Computed values

[PET-OMat-S+D3(BJ) (machine-learned potential)] N1 O9 V4 in P1, triclinic, middle dopant–dopant configuration: pair binding energy (negative = bound) = -3.259 eV
[r²SCAN+SOC] C7 Ge1 Si7 W1 in Cm, monoclinic, distant pair (remark: doubtful: it includes the strain energy of another functional's geometry): pair binding energy (negative = bound) = -1.155 eV